Simulation summary

B1 Sb3 Zr5 [P6_3/mcm] | r2SCAN meta-GGA | unit-cell volume (Z = 2) 361.4 Å³
Ge2 K1 Rh2 [I4/mmm] | r2SCAN meta-GGA | volume of the conventional unit cell 203.7 Å³ | number of atoms in the cell 10 | volume per atom 20.37 Å³
Mo1 Zn7 [Fm-3m] | r2SCAN meta-GGA | unit cell volume (32 atoms) 457.0 Å³ | volume per atom 14.28 Å³
W5Pt [Cmmm] | HISS | unit cell volume (12 atoms) 187.5 Å³ | volume per atom 15.62 Å³
Bi2 Ge1 Te4 [R-3m] | rev-vdW-DF2 | volume of the conventional unit cell (hexagonal axes, Z = 3) 681.8 Å³ | volume per atom 32.47 Å³
B1 Li1 O8 S2 [P-4] | r2SCAN meta-GGA | conventional cell volume (12 atoms) 140.4 Å³ | volume per atom 11.70 Å³
Y3GaI3 [P-31m] | DFT (PBE) | volume of the conventional unit cell (Z = 2) 523.7 Å³
Sr2Zn3O5 [Immm] | HSEsol | conventional cell volume 251.0 Å³ | number of formula units Z 2 | volume per atom 12.55 Å³
Ag2 Cu3 Ni1 [P2/m] | DFT (PBEsol) | cell volume V 77.76 Å³ | number of formula units Z 1
Li1 Y1 [Cmmm] | HSE06 hybrid DFT | conventional cell volume (Z = 2) 104.6 Å³
fergusonite lutetium orthoniobate | r2SCAN meta-GGA | conventional cell volume 284.6 Å³ | number of atoms in the cell 24 | volume per atom 11.86 Å³
Co1 In1 Ir1 Lu1 [Imm2] | r2SCAN meta-GGA | unit cell volume 133.7 Å³ | number of formula units Z 2
CoCuSi2 [Pmn21] | MACE-MPA-0 (machine-learned potential) | cell volume V (8 atoms) 99.64 Å³
Ag1 Au4 In5 [Pm] | PET-MAD-S 1.6 (machine-learned potential) | unit cell volume (Z = 1) 220.7 Å³
Cd1 F3 Na1 [R3c] | DFT (PBEsol) | unit cell volume (hexagonal axes) 429.5 Å³ | number of atoms in the cell 30 | volume per atom 14.32 Å³
IrAuSn4 [P4/mmm] | HSE06 hybrid DFT | conventional cell volume 137.9 Å³ | number of atoms in the cell 6 | volume per atom 22.98 Å³
PbSiGe2 [R3m] | DFT (PBE) | cell volume V (hexagonal axes, Z = 3) 327.1 Å³
Rb2MgCdF6 [Fm-3m] | HSE06 hybrid DFT | cell volume 616.4 Å³ | number of formula units Z 4
Ca5 Pt9 Si4 [R-3m] | r2SCAN meta-GGA | unit-cell volume (hexagonal axes) 950.9 Å³ | number of formula units Z 3 | volume per atom 17.61 Å³
boron antimonide (BSb) [P6_3/mmc] | vdW-DF2 | volume of the unit cell 107.7 Å³ | number of formula units Z 2 | volume per atom 26.93 Å³
Sc2In3B3N8 [Pm] | MACE-MPA-0 (machine-learned potential) | unit cell volume 183.1 Å³ | number of formula units Z 1
F2 O1 Tl2 [Pnma] | r2SCAN meta-GGA | cell volume (Z = 4) 340.6 Å³
Bi2 Tl1 [P6/mmm] | PET-OMAD-S (machine-learned potential) | unit cell volume (Z = 1) 91.20 Å³
Mn4 O8 Sr1 [C2/m] | r2SCAN meta-GGA | unit cell volume 357.0 Å³ | number of atoms in the cell 26
Ga1 In1 O3 [R3c] | DFT (PBEsol) | unit-cell volume (hexagonal axes) 330.8 Å³ | number of formula units Z 6
Li1 Pd3 [Pm-3m] | DFT (PBEsol) | unit-cell volume (Z = 1) 55.74 Å³ | volume per atom 13.94 Å³
L10 NiFe [P4/mmm] | EAM (force field) | unit cell volume 20.64 Å³ | number of atoms in the cell 2 | volume per atom 10.32 Å³
β-PdCu | CHGNet 0.3.0 (machine-learned potential) | volume of the conventional unit cell (Z = 1) 27.39 Å³
Ag1 Mg1 Sc2 [Fm-3m] | r2SCAN meta-GGA | cell volume V 340.8 Å³ | number of formula units Z 4
CdZn7O8 [P3m1] | HSE06 hybrid DFT | volume of the unit cell 198.9 Å³ | number of formula units Z 1
Al5 Ga1 In2 N8 [Cm] | r2SCAN meta-GGA | unit-cell volume 374.5 Å³ | number of formula units Z 2
Ge1 O4 Si1 [Cmmm] | DFT (PBE) | conventional cell volume 106.4 Å³ | number of formula units Z 2 | volume per atom 8.867 Å³